According to HSE06, C on S's site next to W on Mo's site in 2H-MoS2 (P63/mmc) (remark: shallow levels aren't counted) has a highest stable charge of 0 e and a lowest stable charge of -1 e.

According to HSE06, PrCuS2 (P21/c) (remark: 4f levels left out) has a calculated least direct gap of 2.05 eV.

At the r2SCAN level, NbPd2Pt (I4/mmm) shows a reflectance (450 nm) of 64 %, a reflectance (550 nm) of 57 %, a reflectance (633 nm) of 55 % and a reflectance (650 nm) of 56 %.

At the r2SCAN level, the Se 3d photoelectron line of AgMg2AlSe4 (I-42m) (reference: 2H-NbSe2, in space group 194) shows a binding energy from the valence band top of 53.28 eV, a binding energy shift of 0.18 eV, an initial state part of the shift of -0.92 eV and a screening part of the shift of 1.10 eV.

According to r2SCAN, ZrTi2Ni9 (R-3m) has a quadrupole coupling size (Ti) of 5.94 MHz and a highest NQR line (Ti) of 1.27 MHz.

At the r2SCAN level, La5Co2Al3 (Cmcm) shows an interband ε2 (3 eV) of 12 and an interband ε2 (5 eV) of 5.4.

At the phonons at Γ and the response to a field (r²SCAN) level, RbBaYWO6 (P4/nmm) shows a static permittivity, as AMSET was given it of 29.0 and a polar phonon's effective energy of 69 meV.

According to r2SCAN, Y3Pt2Zn4 (C2/m) has a plasma frequency of 4.26 eV, a rms Fermi velocity of 4.69 ×10⁵ m/s, a resistivity times mean free path of 14.0 ×10⁻¹⁶ Ω m², a lowest plasma frequency of 3.67 eV, a highest plasma frequency of 5.02 eV and a resistivity times mean free path along best axis of 11.0 ×10⁻¹⁶ Ω m².

According to r2SCAN, IrPdZnGa (F-43m) has a states at the Fermi level of 0.39 per eV per atom.

According to r²SCAN+U, AlCrO4 (Cmmm) has a shear modulus of 136 GPa, a Young's modulus of 339 GPa, a Poisson ratio of 0.24, a density of 4.36 g/cm³, a hydrostatic bulk modulus of 219 GPa and a universal anisotropy index of 1.1.

According to r²SCAN+rVV10, Ca3CdZnAs2S2 (R-3m) has a density of 4.18 g/cm³, an energy above competing phases of 29 meV/atom and a cohesive energy of 3.94 eV/atom.

At the LDA level, the Br_S defect (site 2 of 2) in MgCu2SiS3Se (Cm) (1 out of 12) (remark: doubtful: it includes the strain energy of another functional's geometry) shows a substitution energy of 1.7 eV.

At the r²SCAN+U level, Sr2MnAlO5 (Ima2) shows a net moment of 0.0 μB/atom.

At the r2SCAN level, Hf2Pd2Cu2InAl (P-4m2) shows a calculated band gap of 0.0 eV.

According to r²SCAN+rVV10 with HSE06 band edges, Im-3m Nb(110) on C2/c Ta2O5(110), fit 3 (remark: this method failed a lab check: a barrier's change between two metals on one substrate) has an electron barrier of 0.430 eV and a hole barrier of 4.26 eV.

According to r2SCAN, La8RuIr5 (I-4) has a nearest neighbours (La–Ru) of 2.82 Å and a nearest neighbours (La–Ir) of 2.86 Å.

According to r2SCAN, SrCa2CdF8 (Pmmm) has an energy above hull of 13 meV/atom, a cohesive energy of 4.96 eV/atom and a density of 4.27 g/cm³.

According to r2SCAN, La4GeSi3 (Pmm2) (-0.75% isotropic strain within the (001) plane) has a density of states within about 0.2 eV of the Fermi level of 0.852 states/eV per atom, an energy relative to the unstrained cell of 1.258 meV/atom and a mean in-plane stress, positive in tension of -1.070 GPa.

According to BEEF-vdW, BaAl2SnO6 (P4/mmm) has a density of states within about 0.2 eV of the Fermi level of 0.297 states/eV per atom.

According to r2SCAN, Ag6Zn5Ga (Cmmm) has a reflectance (450 nm) of 66 %, a reflectance (550 nm) of 66 %, a reflectance (633 nm) of 68 % and a reflectance (650 nm) of 69 %.

At the r²SCAN+U level, BaMnTeO6 (P312) shows an energy above hull of 0.0 meV/atom, a density of 5.23 g/cm³ and a formation energy with spin-orbit coupling of -2.038 eV/atom.

According to r²SCAN+U, TmNiO3 perovskite (P21/c) has a mean electron mass of 1.40 m_e.

According to r²SCAN+U+rVV10, RbKFe2Cl6 (C2/c) has an energy of formation of -1.6 eV/atom.

At the PBEsol level, TiSe (P63/mmc) (-0.5% [0001] uniaxial strain) shows a lowest optical phonon at the zone centre (negative if imaginary) of 176.1 cm⁻¹.